orthorhombic caesium tetrachlorocuprate (space group Pnma) by revPBE+D3 → aggregate shear modulus 3.98 GPa, isotropic Young's modulus 10.7 GPa, aggregate Poisson's ratio 0.342, c11 19.1 GPa, c12 5.1 GPa, c13 8.8 GPa
alpha-dilithium oxide by LDA → aggregate shear modulus 79.8 GPa, isotropic Young's modulus 187 GPa, aggregate Poisson's ratio 0.169, c11 230 GPa, c12 26.1 GPa, c13 26.1 GPa [experiment: Young's modulus = 140 GPa (ceramic), C11 = 216 GPa, C12 = 25 GPa]
monoclinic ZrO2 (space group P21/c) by r2SCAN+D4 → aggregate shear modulus 92.6 GPa, isotropic Young's modulus 237 GPa, aggregate Poisson's ratio 0.281, c11 314 GPa, c12 175 GPa, c13 79.7 GPa [experiment: shear modulus = 97 GPa (monoclinic, polycrystal, extrapolated to zero porosity), Young's modulus = 240 GPa (monoclinic, ceramic), Poisson's ratio = 0.3 (monoclinic, ceramic)]
fluorite cadmium difluoride by revPBE → aggregate shear modulus 22.3 GPa, isotropic Young's modulus 61.3 GPa, aggregate Poisson's ratio 0.376, c11 150 GPa, c12 48.1 GPa, c13 48.1 GPa [experiment: shear modulus = 33 GPa, Poisson's ratio = 0.36 (fluorite, 295 K, Hill average of single-crystal constants, ultrasonic pulse), C11 = 182.7 GPa (fluorite, single crystal, 300 K, ultrasonic), C12 = 66.2 GPa (fluorite, single crystal, 295 K)]